When CaIn in Pm-3m is calculated with r2SCAN, the interband ε2 (3 eV) is 8.3 and the interband ε2 (5 eV) is 5.6.
When Ti5WIr4 in P4/mmm is calculated with r2SCAN, the interband ε2 (3 eV) is 21 and the interband ε2 (5 eV) is 16.
When CaLa2Al in P4/mmm is calculated with r2SCAN, the interband ε2 (0.5 eV) is 36, the interband ε2 (0.75 eV) is 45, the interband ε2 (1 eV) is 41, the interband ε2 (1.25 eV) is 33, the interband ε2 (1.5 eV) is 29 and the interband ε2 (2 eV) is 15.
We ran r2SCAN on La2CuGa in P4/mmm and found that its interband ε2 (0.5 eV) is 43, its interband ε2 (0.75 eV) is 29, its interband ε2 (1 eV) is 41, its interband ε2 (1.25 eV) is 40, its interband ε2 (1.5 eV) is 29 and its interband ε2 (2 eV) is 22.
When La8Bi3SbTe4 in R-3m is calculated with r2SCAN+rVV10, the interband ε2 (3 eV) is 9.3 and the interband ε2 (5 eV) is 10.
We ran r2SCAN on Au4Sn in C2/m and found that its interband ε2 (3 eV) is 8.4 and its interband ε2 (5 eV) is 5.1.
We ran r2SCAN on BaMgPdSn2 in P4/nmm and found that its interband ε2 (0.5 eV) is 54, its interband ε2 (0.75 eV) is 36, its interband ε2 (1 eV) is 22, its interband ε2 (1.25 eV) is 19, its interband ε2 (1.5 eV) is 13 and its interband ε2 (2 eV) is 11.
We ran r2SCAN on PrAgSn in P6_3mc and found that its interband ε2 (3 eV) is 13 and its interband ε2 (5 eV) is 7.7.
When La3In4Si in I4/mcm is calculated with r2SCAN, the interband ε2 (3 eV) is 10 and the interband ε2 (5 eV) is 9.5.
We ran r2SCAN on MgSc2Nb3N6 in C2/m and found that its interband ε2 (0.5 eV) is 32, its interband ε2 (0.75 eV) is 13, its interband ε2 (1 eV) is 18, its interband ε2 (1.25 eV) is 31, its interband ε2 (1.5 eV) is 29 and its interband ε2 (2 eV) is 9.4.
When Y3Al4Si6 in P-3m1 is calculated with r2SCAN, the interband ε2 (0.5 eV) is 45, the interband ε2 (0.75 eV) is 28, the interband ε2 (1 eV) is 19, the interband ε2 (1.25 eV) is 16, the interband ε2 (1.5 eV) is 16 and the interband ε2 (2 eV) is 20.
When In2Ir2O7 in Fd-3m is calculated with r2SCAN, the interband ε2 (3 eV) is 2.1 and the interband ε2 (5 eV) is 7.2.
We ran r2SCAN on Zn4In2Ga5 in C2/m and found that its interband ε2 (0.5 eV) is 139, its interband ε2 (0.75 eV) is 130, its interband ε2 (1 eV) is 98, its interband ε2 (1.25 eV) is 71, its interband ε2 (1.5 eV) is 50 and its interband ε2 (2 eV) is 29.
When TaCuSn2 in P4/nmm is calculated with r2SCAN, the interband ε2 (3 eV) is 19 and the interband ε2 (5 eV) is 15.
When LiBa2AlSi2 in Ibam is calculated with r2SCAN, the interband ε2 (0.5 eV) is 7.1, the interband ε2 (0.75 eV) is 5.8, the interband ε2 (1 eV) is 5.9, the interband ε2 (1.25 eV) is 7.9, the interband ε2 (1.5 eV) is 10 and the interband ε2 (2 eV) is 16.
We ran r2SCAN on RhTi6S12 in C2/m and found that its interband ε2 (0.5 eV) is 31, its interband ε2 (0.75 eV) is 18, its interband ε2 (1 eV) is 12, its interband ε2 (1.25 eV) is 12, its interband ε2 (1.5 eV) is 13 and its interband ε2 (2 eV) is 11.